DFT results

Zr6Rh7Al16 in Fm-3m, (110) surface, ending in half a plane of Al over 2 Zr
functional: r2SCAN meta-GGA
work function: 4.15 eV

tetragonal Co2TaSi2 (cobalt tantalum silicide) in I4/mmm, No. 139
functional: r2SCAN meta-GGA
remark: without LO-TO splitting
highest zone-center phonon: 579 cm-1

1L PbI2/Tl(0001) interface
functional: r2SCAN+rVV10
unrelaxed work of separation: 0.269 J/m²
spacing: 3.428 Å
work function of the contact: 3.578 eV
change of vacuum level on adding the sheet: 0.113 eV

tetragonal La2Ni3PtSb4 (lanthanum nickel platinum antimonide) in P-4m2, No. 115
functional: r2SCAN meta-GGA
permittivity at 633 nm (ε1): 0.14
permittivity at 633 nm (ε2): 16